When Na3Li2IO6 [C2/m] is calculated with DFT (r2SCAN) (remark: without LO-TO splitting), the highest zone-center phonon is 674 cm-1.

When PbFCl-type strontium fluorobromide is calculated with hybrid DFT (HSE06), the computed band gap is 6.46 eV.